DFT results

At the r2SCAN meta-GGA level, the (001) surface of Sc3Pt2Ga4 in C2/m (ending in Ga over Sc) shows an electron work function of 3.93 eV.
At the r2SCAN meta-GGA level, the (100) surface of Zr3O in Cmmm shows an electron work function of 3.77 eV.
At the r2SCAN+rVV10 level, the (010) surface of In2Se in Pnnm (top layer a half layer of In, then Se, In, In, Se, In, In, Se, In, In, Se and 2 In) shows an electron work function of 4.09 eV.
According to r2SCAN meta-GGA, the (110) surface of CeSn3 in Pm-3m (top layer 2 Sn, then CeSn) has an electron work function of 4.23 eV.
At the r2SCAN meta-GGA level, the (100) surface of Hf2Nb2C3 in C2/m (ending in half a plane of C over Hf) shows an electron work function of 5.03 eV.
At the r2SCAN meta-GGA level, the (100) surface of half-Heusler MgNiSb (no spin) shows an electron work function of 4.05 eV.
According to r2SCAN meta-GGA, the (100) surface of MgIn in P4/mmm (ending in In over Mg) has an electron work function of 4.07 eV.
At the HSEsol level, a two-dimensional (2D) nanosheet of TaMoS2Se2 in P2/m (2 layers) shows an electron work function of 5.73 eV.